sulvanite-type Cu3VTe4 by r²SCAN+rVV10 => formation energy -0.28 eV/atom
Ba5In2As (I4/mcm, no. 140) by r²SCAN => formation energy -0.67 eV/atom
GdxBi1−xVO4 (x = 0.375) (I4_1/amd, no. 141), substitutionally disordered alloy by r²SCAN => formation energy -2.54 eV/atom
V4Si2CN (P-3m1, no. 164) by r²SCAN => formation energy -0.71 eV/atom
SrAm2Se4 (I-42d, no. 122) by r²SCAN+rVV10 => formation energy -1.98 eV/atom
Sr3WS6 (C2/m, no. 12) by r²SCAN => formation energy -1.52 eV/atom
Au2AgPd3In2 (C222, no. 21) by r²SCAN => formation energy -0.35 eV/atom
K2MnCrCl6 (I4/m) by r²SCAN+U+rVV10 => formation energy -1.81 eV/atom